DFT results

RbBrI6 in R-3m | r²SCAN | unit cell volume (hexagonal axes, 24 atoms): 1185 Å³ | volume per atom: 49.37 Å³